DFT results

Ti₂FeRu (No. 225) by r2SCAN → unscreened plasma energy of the conduction electrons 4.10 eV, lowest plasmon energy 10.57 eV, solar absorptance αs (opaque) 43 %, visible light transmittance of a 10 nm film 9 %, mean imaginary dielectric constant ε₂ due to interband transitions at wavelengths of 800 to 2500 nm 17
Zr₆CoSi₂ (No. 189) by r2SCAN → shear modulus 54.7 GPa, modulus of elasticity 144 GPa, ν 0.31, D_calc 6.37 g/cc, bulk modulus 126 GPa, elastic anisotropy index Aᵁ 0.95
LaFe₂Pb (No. 194) by MACE-MPA-0 (machine-learned potential) (remark: without LO-TO splitting) → ω_max(Γ) 218 cm^-1
C10H9IO2S (P-1) by r2SCAN+rVV10 → average Bader volume of C 10.2 Å³, average Bader volume of H 6.5 Å³, average Bader volume of O 16.4 Å³, average Bader volume of S 15.4 Å³, average Bader volume of I 46.3 Å³